Calculated properties

Compound	Space group	System	Functional	Result
TeBr₃	Cm, no. 8	external pressure of 0.5 GPa	PET-OMat-S+D3(BJ) (machine-learned potential)	lowest Γ-point phonon frequency excluding acoustic modes (imaginary reported as negative) 30.71 cm-1
K₂Li₄SbAs	Pmm2, no. 25	-	hybrid DFT (HSE06)	computed VBM–CBM gap 1.3 eV
YAuTe₂	R3̄m, no. 166	-	mTASK	orientationally averaged effective hole mass (harmonic average) 0.362 m0
Ni₃GeS₄	Fmm2, no. 42	-	DFT (PBEsol)	density of states N(E) averaged over approximately E_F ± 0.4 eV 0.745 states/eV per atom